First-principles data

Hf8Ni21 (space group P-1)
functional: DFT-r2SCAN
Bader volume averaged over Hf sites: 12.7 Å³
Bader volume averaged over Ni sites: 13.1 Å³

C12H12O4 (space group P-1)
functional: r²SCAN+rVV10
Bader volume averaged over C sites: 9.2 Å³
Bader volume averaged over H sites: 6.2 Å³
Bader volume averaged over O sites: 15.0 Å³